Simulation summary

Compound  Space group  Case  Functional  Remark  Result
Sr3ZnPtO6  R-3c  Li on Zn's site  r2SCAN with HSE06 band edges  further charges may be stable  zero phonon line (electron capture at charge 0) 3.54 eV; relaxation energy (electron capture at charge 0) 0.68 eV; mean phonon energy (electron capture at charge 0) 66 meV; lower bound on the Huang Rhys factor (electron capture at charge 0) 10.4; classical barrier to nonradiative capture (electron capture at charge 0) 3.00 eV; emission peak if radiative (electron capture at charge 0) 2.86 eV
BaZn(BO3)F  P-6, #174  point defect V_{Zn}  r2SCAN with HSE06 band edges  -  zero phonon line (electron capture at charge -1) 2.95 eV; relaxation energy (electron capture at charge -1) 1.38 eV; mean phonon energy (electron capture at charge -1) 85 meV; lower bound on the Huang Rhys factor (electron capture at charge -1) 16.3; classical barrier to nonradiative capture (electron capture at charge -1) 0.44 eV; emission peak if radiative (electron capture at charge -1) 1.56 eV
columbite-type ZnV2O6  -  point defect v_{V}  r2SCAN with HSE06 band edges  -  zero phonon line (hole capture at charge -1) 2.05 eV; relaxation energy (hole capture at charge -1) 0.91 eV; mean phonon energy (hole capture at charge -1) 65 meV; lower bound on the Huang Rhys factor (hole capture at charge -1) 14.0; classical barrier to nonradiative capture (hole capture at charge -1) 0.35 eV; emission peak if radiative (hole capture at charge -1) 1.14 eV
2H-MoS2  P63/mmc  Ga on Mo's site  HSE06  further charges may be stable  zero phonon line (electron capture at charge 0) 1.11 eV; relaxation energy (electron capture at charge 0) 0.02 eV; emission peak if radiative (electron capture at charge 0) 1.09 eV; emission width at 300 K (electron capture at charge 0) 0.08 eV